Calculated properties

According to rev-vdW-DF2, B2NP (P-6m2) has a unit cell volume (Z = 1) of 49.09 Å³ and a volume per atom of 12.27 Å³.
According to DFT-r2SCAN, CaHfSe3 (P-1, No. 2) has a cell volume V (10 atoms) of 272.6 Å³ and a volume per atom of 27.27 Å³.
At the DFT-r2SCAN level, ZrTiW8 (P4/m) shows a conventional cell volume of 163.4 Å³ and a number of formula units Z of 1.
At the PET-OMat-S (machine-learned potential) level, CdTlCl (P4/nmm, No. 129) shows a volume of the unit cell of 189.4 Å³ and a number of atoms in the cell of 6.
At the r2SCAN+rVV10 level, ZrTiTe4 (P2/m) shows a conventional cell volume (6 atoms) of 174.7 Å³ and a volume per atom of 29.11 Å³.
According to r2SCAN+rVV10, NbCo5 (Cmmm) has a unit cell volume (12 atoms) of 139.0 Å³.
According to DFT-PBEsol, LaAuS2 (R-3m, No. 166) has a cell volume V (hexagonal axes) of 362.9 Å³, a number of atoms in the cell of 12 and a volume per atom of 30.24 Å³.
According to B3LYP, In4Se3 (Pnnm, No. 58) (remark: it relaxed far from the starting structure) has a unit-cell volume (28 atoms) of 908.9 Å³ and a volume per atom of 32.46 Å³.
According to HSE06+D3, Ag2ZnGeTe4 (I-4, No. 82) has a unit cell volume (16 atoms) of 465.1 Å³.
According to r2SCAN+D3(BJ)-ATM, CsInCl3 (R-3) has a unit cell volume (hexagonal axes) of 984.1 Å³ and a number of atoms in the cell of 30.
At the r2SCAN+D3(BJ) level, Nb3ReS8 (R3m) shows a volume of the unit cell (hexagonal axes) of 673.5 Å³ and a number of atoms in the cell of 36.
At the PET-OMat-S (machine-learned potential) level, Rh5Pd (P-3m1, No. 164) shows a volume of the conventional unit cell (6 atoms) of 85.44 Å³.
At the DFT (LDA) level, MgZn3STe3 (R3m, No. 160) shows a conventional cell volume (hexagonal axes) of 638.8 Å³, a number of formula units Z of 3 and a volume per atom of 26.62 Å³.
According to DFT-PBE, Ca2CoPd2Sb4 (I4/mmm, No. 139) has a unit cell volume (Z = 4) of 828.4 Å³.
According to DFT-r2SCAN, La6YIn2 (C2/m, No. 12) has a unit cell volume of 595.1 Å³ and a number of atoms in the cell of 18.
According to DFT-r2SCAN, MgAl10O16 (Cm) has a unit-cell volume of 499.5 Å³, a number of atoms in the cell of 54 and a volume per atom of 9.250 Å³.
According to MACE-MPA-0 (machine-learned potential), zinc-blende CdS has a unit cell volume (Z = 4) of 210.4 Å³ and a volume per atom of 26.30 Å³.
According to DFT-r2SCAN, Ba4Ga10Sn13 (I-43m, No. 217) has a unit cell volume (54 atoms) of 1545 Å³.
At the DFT-r2SCAN level, Ba2MgSe2F2 (P-4m2, No. 115) shows a cell volume of 172.1 Å³ and a number of formula units Z of 1.
According to r2SCAN+rVV10, CdHgSeTe (P-6m2, No. 187) has a cell volume of 268.7 Å³ and a number of atoms in the cell of 8.
According to DFT-HSE06, ordered Sr1.5Ca0.5Zn (P4/mmm, No. 123) has a cell volume (6 atoms) of 220.5 Å³.
According to DFT (LDA), Ti2Ag2C (R-3m, No. 166) has a cell volume V (hexagonal axes) of 209.2 Å³, a number of formula units Z of 3 and a volume per atom of 13.95 Å³.
At the DFT-HSE06 level, SnP2O7 (P6_3/m, No. 176) shows a unit cell volume of 281.6 Å³, a number of atoms in the cell of 20 and a volume per atom of 14.08 Å³.
According to vdW-DF-cx, TlGaBi2 (P-4m2, No. 115) (remark: doubtful) has a conventional cell volume (Z = 1) of 116.0 Å³.